With Stillinger-Weber (force field), we obtain for S₂Se₃TeZn₆ (P1, No. 1) a cell volume V of 273.8 Å³ and a number of atoms in the cell of 12.
Calculations on PdSi₂ (Pnnm, No. 58) with HSE06 hybrid DFT yield a cell volume V of 93.82 Å³ and a number of formula units Z of 2.
With r2SCAN meta-GGA, we obtain for SrEu2Cl6 (P-62m) a cell volume V of 226.1 Å³ and a number of formula units Z of 1.
With rigid-ion Morse (force field), we obtain for Ba₂O₆SnTi (Fm3̄m, No. 225) a cell volume V of 536.0 Å³ and a number of atoms in the cell of 40.
With GGA-PBEsol, we obtain for TiMn2Ga5 (I4/mmm) a cell volume V (16 atoms) of 222.6 Å³.
With PET-OMAD-S+D3(BJ) (machine-learned potential), we obtain for BiSSbTe₂ (Cm, No. 8) a cell volume V of 558.8 Å³ and a number of atoms in the cell of 20.
With r2SCAN meta-GGA, we obtain for Ba₂BiLiSe (P6₃/mmc, No. 194) a cell volume V (10 atoms) of 347.9 Å³ and a volume per atom of 34.79 Å³.
With r2SCAN meta-GGA, we obtain for cubic spinel cadmium indate a cell volume V (56 atoms) of 778.9 Å³.
With GGA-PBEsol, we obtain for Al2InB3Sb6 (Cm) a cell volume V of 577.1 Å³ and a number of formula units Z of 2.
With MACE-MPA-0 (machine-learned potential), we obtain for NiRh₃ (R3̄m, No. 166) a cell volume V (hexagonal axes) of 162.3 Å³ and a number of atoms in the cell of 12.
With GGA-PBE, we obtain for 1T-tin diselenide a cell volume V (Z = 1) of 91.05 Å³.
With MACE-MPA-0 (machine-learned potential), we obtain for Ti6Bi2P (P-62m) a cell volume V of 162.2 Å³ and a number of atoms in the cell of 9.
Calculations on B₄CoFeNi₂ (Pm, No. 6) with MACE-MPA-0 (machine-learned potential) yield a cell volume V (8 atoms) of 62.88 Å³.
With MACE-MPA-0 (machine-learned potential), we obtain for CoPd₂PtTe₆ (R3̄, No. 148) a cell volume V (hexagonal axes, Z = 3) of 710.6 Å³ and a volume per atom of 23.69 Å³.
With r2SCAN+rVV10, we obtain for KTiPSe5 (C2/m) a cell volume V (32 atoms) of 881.0 Å³.
With rev-vdW-DF2, we obtain for NbSiY (P4/nmm, No. 129) a cell volume V (6 atoms) of 123.3 Å³.